When a Va(Cl)^0 center (site 4 of 6) in Cl3MoN (space group No. 2) (40 atoms/cell) is calculated with B3LYP (remark: doubtful: the result may have an error that comes from the set-up or the analysis), the largest on-site spin moment is 0.356 Bohr magnetons.

We ran DSH on C4H12Br4FeP (space group F-43m) and found that its largest on-site spin moment is 4.359 Bohr magnetons.

When a (001)-oriented surface of Ca3CrN3 (space group No. 63) (5.0 Å thick film) is calculated with LDA, the largest on-site spin moment is 0.330 Bohr magnetons.

We ran LDA on Rb12Zn6PTe11 (space group P1) and found that its largest on-site spin moment is 0.757 Bohr magnetons.

We ran PBEsol on Br6CdCrK (space group No. 149) (biaxially strained by -1% in the (0001) plane) and found that its largest on-site spin moment is 2.876 Bohr magnetons, its E_strained − E_unstrained is 0.750 meV per atom and its ⟨σ∥⟩ (tension positive) is -0.361 GPa.

When a (001)-oriented surface of KNaO6Ru2 (space group No. 15) (13.7 Å thick film) is calculated with LDA (remark: not the ground state), the largest on-site spin moment is 0.566 Bohr magnetons.

When fergusonite GdNbO4 (biaxially strained by +1% in the (001) plane) is calculated with r²SCAN, the largest on-site spin moment is 6.937 Bohr magnetons, the E_strained − E_unstrained is 1.215 meV per atom and the ⟨σ∥⟩ (tension positive) is 1.469 GPa.

We ran optPBE-vdW on CsFeMo2O8 (space group No. 147) (remark: not the ground state) and found that its largest on-site spin moment is 3.988 Bohr magnetons.